Computed values

Compound  Symmetry  Functional  Result
AuSb2  Pnnm  r2SCAN+rVV10  electrons per atom (filled shells, Au 5d) 9.5; band centre from the Fermi level (filled shells, Au 5d) -5.55 eV; electrons per atom (filled shells, Sb 5s) 1.8; band centre from the Fermi level (filled shells, Sb 5s) -9.44 eV; electrons per atom (filled shells, Sb 5p) 3.3; band centre from the Fermi level (filled shells, Sb 5p) -3.43 eV
LaIr4In6  #121  r²SCAN  electrons per atom (filled shells, La 5d) 2.1; band centre from the Fermi level (filled shells, La 5d) -2.33 eV; electrons per atom (filled shells, La 4f) 0.2; band centre from the Fermi level (filled shells, La 4f) -1.30 eV; electrons per atom (filled shells, Ir 5d) 8.1; band centre from the Fermi level (filled shells, Ir 5d) -2.17 eV
MoAl4  Cm  r²SCAN  electrons per atom (filled shells, Mo 4d) 5.8; band centre from the Fermi level (filled shells, Mo 4d) -1.92 eV; electrons per atom (filled shells, Al 3p) 2.0; band centre from the Fermi level (filled shells, Al 3p) -3.66 eV
VRuP  Pnma  r²SCAN  electrons per atom (filled shells, V 3d) 3.9; band centre from the Fermi level (filled shells, V 3d) -1.71 eV; electrons per atom (filled shells, Ru 4d) 7.3; band centre from the Fermi level (filled shells, Ru 4d) -3.15 eV; electrons per atom (filled shells, P 3p) 3.6; band centre from the Fermi level (filled shells, P 3p) -5.25 eV
Ti5RuIr4  #123  r²SCAN  electrons per atom (filled shells, Ti 3d) 2.8; band centre from the Fermi level (filled shells, Ti 3d) -3.19 eV; electrons per atom (filled shells, Ru 4d) 7.4; band centre from the Fermi level (filled shells, Ru 4d) -3.29 eV; electrons per atom (filled shells, Ir 5d) 8.0; band centre from the Fermi level (filled shells, Ir 5d) -3.95 eV
CsGdHgS3  #63  r2SCAN+rVV10  electrons per atom (filled shells, Cs 5p) 6.0; band centre from the valence band top (filled shells, Cs 5p) -7.67 eV; electrons per atom (filled shells, Gd 5d) 1.8; electrons per atom (filled shells, Gd 4f) 7.1; band centre from the valence band top (filled shells, Gd 4f) -4.04 eV; electrons per atom (filled shells, Hg 5d) 9.9
Ba3AlBi3  #64  r2SCAN+rVV10  electrons per atom (filled shells, Ba 5p) 6.0; band centre from the valence band top (filled shells, Ba 5p) -13.73 eV; electrons per atom (filled shells, Al 3p) 2.1; electrons per atom (filled shells, Bi 6s) 1.7; band centre from the valence band top (filled shells, Bi 6s) -10.08 eV; electrons per atom (filled shells, Bi 6p) 4.5
Cs2Au2SeS  #38  r2SCAN+rVV10  electrons per atom (filled shells, S 3p) 4.9; band centre from the valence band top (filled shells, S 3p) -2.64 eV